According to r2SCAN and r2SCAN+rVV10, Ba2Bi2Mg (space group Cmc21) (remark: signs depend on the cell's orientation) has a r23 (ionic) of 1.24 pm/V, a r33 (ionic) of -2.12 pm/V, a r42 (ionic) of 0.67 pm/V, a r13 (ionic) of 0.70 pm/V and a r51 (ionic) of 0.20 pm/V.
At the PET-OMAD-S (machine-learned potential) level, In2TiZn (space group P4/mmm) (remark: without LO-TO splitting) shows an ω_max(Γ) of 233 cm^-1.
According to perturbation theory (r2SCAN), LaNb3S6 (space group P6322) (temperature: 900, bands: hse06, carriers: holes, doping: 19) has an electronic dielectric constant supplied to AMSET of 11.3.
At the r2SCAN meta-GGA level, Ca2HfO4 (space group Pbca) (temp. 600 K) shows a median mean free path Λ of thermal energy carriers of 14 nm, a thermal-conductivity-weighted median phonon group velocity of 2.8 km s⁻¹ and a κ-weighted median phonon relaxation time of 4.7 ps.
At the r2SCAN meta-GGA level, GeNi2Pt (space group P4/mmm) shows a spectral reflectance R(λ) at 450 nm of 61 %, a spectral reflectance R(λ) at 550 nm of 67 %, a spectral reflectance R(λ) at 633 nm of 68 % and a spectral reflectance R(λ) at 650 nm of 69 %.
At the r2SCAN meta-GGA level, Ga3HLiN3(10-10) surface (space group P3m1) (remark: may be polar) shows a surface formation energy of 1.6 J m-2.
At the r2SCAN meta-GGA level, Ta3Si2 (space group P4/mbm) shows an E_f of -0.6 eV/atom.
According to r2SCAN meta-GGA, CdCuGaS3 (space group Cm) (remark: without LO-TO splitting) has an ω_max(Γ) of 372 cm^-1.
According to r2SCAN meta-GGA, O9RaSi3Zr (space group P-6c2) has a mean Ra Bader volume of 30.4 Å³, a mean Zr Bader volume of 9.9 Å³, a mean Si Bader volume of 2.8 Å³ and a mean O Bader volume of 16.9 Å³.
At the r2SCAN meta-GGA level, HfNb2O5 (space group P-1) shows an E_f of -3.0 eV/atom.
At the r2SCAN+U level, CMn4O13Sr5 (space group Pm) shows a density of 4.96 g/cm3.
According to DFT-LDA, AsAuTe(0 0 1) surface (space group C2/m) (13.1 Å thick layer) has a work function of 4.4 eV.
At the PET-OMAD-S+D3(BJ) (machine-learned potential) level, NaLiGa2Te4 (space group I-4) shows a volume of 30 Å³/atom.
At the HSE06 hybrid DFT level, CsH2NO3S(1 0 0) surface (space group P21/c) (H-terminated, with O beneath, from the bulk band edges) shows a CBM depth below vacuum of 0.0 eV.
At the r2SCAN+rVV10 shifted to the HSE06 gap level, BeCN2 (space group Cm) shows a direct absorption edge (α = 1 μm⁻¹) of 5.39 eV, a computed absorption onset energy minus bandgap of 1.63 eV, a direct absorption edge (α = 10 μm⁻¹) of 5.44 eV, a direct absorption coefficient at 589 nm of 0.00 per μm and a limiting efficiency of a 0.5-micrometre-thick solar cell based on the direct absorption spectrum of 0.0 %.
At the r2SCAN meta-GGA level, Cu3Si(1 1 1) surface (space group Pm-3m) (Cu3Si-terminated, with Cu3Si beneath) shows a half the trace of the surface stress tensor (tensile positive) of 3.7 N/m.